First-principles data

- Cu2GeSe4 [I-42m]: DFT-r2SCAN (remark: metallic, and in good metals electrons carry most of the heat) bulk over shear modulus 3.45, longitudinal sound speed 3.19 km/s, transverse sound speed 1.46 km/s, mean sound speed 1.64 km/s, Debye temperature 173 K, minimum lattice thermal conductivity 0.43 W/(m K)
- TlRhO2 [#11]: r²SCAN+rVV10 hole density of states mass 12 m_e, effective density of valence states at 300 K 1.1e+21 per cm³, distance to the next valence band 0.21 eV
- Pnnm FeAs2 (001)/R-3 CaSnF6 (01-12) stack: r²SCAN+rVV10 work of separation 0.62 J/m², shortest distance across 2.06 Å, interface dipole -0.22 eV
- ordered In0.875Ga0.125P [#216]: r²SCAN+rVV10 and r²SCAN electron Frohlich coupling 0.126, electron polaron binding 5.4 meV, electron polaron mass 0.092 m_e, hole Frohlich coupling 0.292, hole polaron binding 13 meV, hole polaron mass 0.54 m_e
- La2Cu4AlGe3 [#115]: DFT-r2SCAN field gradient Vzz (La) 6.33 ×10²¹ V/m², field gradient's asymmetry (La) 0.80, quadrupole coupling size (La) 31.5 MHz, highest NQR line (La) 6.29 MHz, field gradient Vzz (Al) -3.10 ×10²¹ V/m², field gradient's asymmetry (Al) 0.00
- C9H21Cl2N3OPt [#2]: r²SCAN+rVV10 mean Bader basin volume (N) 10.9 Å³, mean Bader basin volume (H) 5.9 Å³, mean Bader basin volume (Pt) 20.2 Å³, mean Bader basin volume (C) 7.9 Å³, mean Bader basin volume (O) 18.1 Å³, mean Bader basin volume (Cl) 31.1 Å³
- ZrTa5Mo6 [Immm]: DFT-r2SCAN permittivity at 633 nm (ε1) -2.6, permittivity at 633 nm (ε2) 15
- half-Heusler ZrRhSb, +0.5% biaxial strain in the (110) plane: PET-MAD-S 1.6 (machine-learned potential) energy relative to the unstrained cell 0.758 meV/atom, mean in-plane stress, positive in tension 1.153 GPa
- Ag2InAl2 [P4/mbm]: DFT-r2SCAN mean Bader basin volume (Ag) 21.7 Å³, mean Bader basin volume (In) 22.6 Å³, mean Bader basin volume (Al) 14.3 Å³
- La2WO5(O2) [#140]: r²SCAN+rVV10 density 5.98 g/cm³, energy above competing phases 328 meV/atom, cohesive energy 6.35 eV/atom
- Sb2TeCl [#166]: r²SCAN+rVV10 volume 32.3 Å³/atom
- cubic double perovskite Ba2ScTaO6, V_Ba defect: r²SCAN with HSE06 band edges (remark: further charges may be stable) unpaired electrons (charge +2) 0.00, unpaired electrons (charge -1) 1, unpaired electrons (charge -2) 0.00
- P-31m PbSb2O6 (10-12)/F-43m GaP (100) heterojunction: r²SCAN+rVV10 with HSE06 band edges valence offset (film less substrate) -1.60 eV, conduction offset (film less substrate) -0.59 eV
- Fm-3m NdN (100)/Fd-3m Ge (100) stack: r²SCAN+rVV10 work of separation 0.608 J/m², shortest distance across 3.20 Å, interface dipole -1.60 eV
- SrTa2O6 [P-31m], (11-20) surface, 5.3 Å film: DFT-r2SCAN surface electron affinity 1.99 eV
- Hf6Co5Ru [#71]: DFT-r2SCAN formation energy -0.47 eV/atom
- Cu2ZnIn2S5 [Cm], at 300 K: DFT-r2SCAN frequency below which heat is carried (50%) 35 cm-1, frequency below which heat is carried (90%) 67 cm-1
- Ba3Sc2Bi4 [#12]: r²SCAN+rVV10 calculated band gap with spin-orbit coupling 0.00 eV
- ordered Ba0.5Sr0.5H2 [#123]: r²SCAN with spin–orbit coupling valence spin splitting 0.00 meV, valence spin splitting coefficient α 0.00 eV Å, conduction spin splitting 0.00 meV, conduction spin splitting coefficient α 0.00 eV Å
- Cu2InBSe4 [I-4]: r²SCAN shifted to the HSE06 gap refractive index at long wavelengths 2.86, electronic permittivity 8.18, refractive index at 589 nm 3.26, birefringence at long wavelengths 0.010, birefringence at 589 nm 0.047, onset of direct absorption at 1 per μm 1.75 eV
- Ag5In [#155]: PET-MAD-S 1.6 (machine-learned potential) lowest optical phonon at the zone centre (negative if imaginary) 64.29 cm⁻¹
- CsCuO [#63], at 300 K: r²SCAN+rVV10 lattice thermal conductivity 1.5 W/(m K), isotopically pure lattice thermal conductivity 1.6 W/(m K), lattice thermal conductivity in 100 nm grains 1.3 W/(m K), lattice thermal diffusivity 1.1 mm²/s, isochoric heat capacity 1.44 MJ/(m³ K), heat capacity weighted anharmonic linewidth percent of frequency 5.2
- Cu2CoGeS4 [#121]: DFT-r2SCAN energy above hull 0.0 meV/atom, cohesive energy 3.98 eV/atom, density 4.43 g/cm³; vs experiment: density = 4.348 g/cm³ (tetragonal, from X-ray lattice parameters)
- Sc2S3 [#148], at 1 GPa: DFT-PBEsol volume 20.7 Å³/atom
- ZnPdF6 [#148], S_F defect, in the growth that favours it most: r²SCAN with HSE06 band edges (remark: further charges may be stable) formation energy with Fermi level in mid gap 6.30 eV
- Pd4BiAs3 [Imm2], (010) surface, 18.0 Å film: DFT-HSE06 calculated band gap 0.00 eV
- Ba8FeNb6O24 [C2/m]: r²SCAN+U mean electron effective mass 2.00 m_e
- HfPd6Zn [#123], +0.75% biaxial strain in the (001) plane: DFT-PBEsol lowest optical phonon at the zone centre (negative if imaginary) 105.1 cm⁻¹
- Fm-3m RbCl (110)/P-3m1 CaZn2P2 (10-11) heterojunction: r²SCAN+rVV10 with HSE06 band edges valence offset (film less substrate) -4.13 eV, conduction offset (film less substrate) 0.669 eV
- BaPt2Ga5 [Immm]: DFT-r2SCAN resistivity times mean free path along worst axis 25.5 ×10⁻¹⁶ Ω m²
- BaCu3V2O8(OH)2 [#2]: r²SCAN+U other spins edge below the valence band top 0.01 eV, other spins edge above the conduction band bottom 0.06 eV
- Cr0.25V0.75 [#229], random solid solution: DFT-r2SCAN mean nearest neighbour distances (V–V) 2.57 Å, mean nearest neighbour distances (V–Cr) 2.55 Å, mean nearest neighbour distances (Cr–Cr) 2.53 Å